Calculated properties

Crystal & Symmetry & Theory & Result \\
\hline
C6H20CuNiO16 & P-1, triclinic & r2SCAN+U+rVV10 & mean Bader atomic volume of copper 9.2 Å^3; mean Bader atomic volume of nickel 9.0 Å^3; mean Bader atomic volume of hydrogen 2.5 Å^3; mean Bader atomic volume of carbon 6.1 Å^3; mean Bader atomic volume of oxygen 15.6 Å^3 \\
Cs2Sc2Se6Zr & C2/m, monoclinic & r2SCAN+rVV10 & mean Bader atomic volume of cesium 36.8 Å^3; mean Bader atomic volume of scandium 10.8 Å^3; mean Bader atomic volume of zirconium 13.4 Å^3; mean Bader atomic volume of selenium 35.5 Å^3 \\
AuLi2Mg6 & P-3m1, trigonal & r2SCAN meta-GGA & mean Bader atomic volume of lithium 3.9 Å^3; mean Bader atomic volume of gold 56.1 Å^3 \\
As3La6S2Sb & C2/m, monoclinic & r2SCAN+rVV10 & mean Bader atomic volume of lanthanum 23.2 Å^3; mean Bader atomic volume of antimony 40.7 Å^3; mean Bader atomic volume of arsenic 35.0 Å^3; mean Bader atomic volume of sulfur 31.3 Å^3 \\
Y4AlGe4 & C2/m & r2SCAN meta-GGA & mean Bader atomic volume of yttrium 16.8 Å^3; mean Bader atomic volume of aluminum 17.9 Å^3; mean Bader atomic volume of germanium 28.1 Å^3 \\
Cu2MgRhSc4 & R-3m, rhombohedral & r2SCAN meta-GGA & mean Bader atomic volume of scandium 12.4 Å^3; mean Bader atomic volume of magnesium 9.8 Å^3; mean Bader atomic volume of rhodium 28.8 Å^3; mean Bader atomic volume of copper 28.9 Å^3 \\
As2Hf3Ni4Sb2 & I-42m, tetragonal & r2SCAN meta-GGA & mean Bader atomic volume of hafnium 14.0 Å^3; mean Bader atomic volume of nickel 15.3 Å^3; mean Bader atomic volume of antimony 25.6 Å^3; mean Bader atomic volume of arsenic 24.3 Å^3 \\
KO6Ra2Re & P2_1/c, monoclinic & r2SCAN meta-GGA & mean Bader atomic volume of potassium 16.2 Å^3; mean Bader atomic volume of radium 27.7 Å^3; mean Bader atomic volume of rhenium 8.5 Å^3; mean Bader atomic volume of oxygen 14.6 Å^3 \\
AlAuN2Zr4 & P-6m2, hexagonal & r2SCAN meta-GGA & mean Bader atomic volume of zirconium 14.1 Å^3; mean Bader atomic volume of gold 26.2 Å^3; mean Bader atomic volume of aluminum 24.3 Å^3; mean Bader atomic volume of nitrogen 12.5 Å^3 \\
Al2Co2FeIrMn2 & P-4m2, tetragonal & r2SCAN meta-GGA & mean Bader atomic volume of manganese 10.5 Å^3; mean Bader atomic volume of iron 16.0 Å^3; mean Bader atomic volume of cobalt 14.0 Å^3; mean Bader atomic volume of iridium 23.0 Å^3; mean Bader atomic volume of aluminum 5.7 Å^3 \\
Br6Li2NaTl3 & C2/m, monoclinic & r2SCAN+rVV10 & mean Bader atomic volume of sodium 9.5 Å^3; mean Bader atomic volume of lithium 4.2 Å^3; mean Bader atomic volume of thallium 31.0 Å^3; mean Bader atomic volume of bromine 38.0 Å^3 \\
Ba3OsO6 & P-1 & r2SCAN meta-GGA & mean Bader atomic volume of barium 23.8 Å^3; mean Bader atomic volume of osmium 10.0 Å^3; mean Bader atomic volume of oxygen 14.4 Å^3 \\